Calculated properties

formula; theory; remark; calculated optical gap E_opt from Tauc extrapolation [eV]; index of refraction (n) for 633 nm light
amorphous Si95Mg5 oxynitride with 95% N; r2SCAN with HSE06's shift; a learned potential made the glass; 4.484; 2.004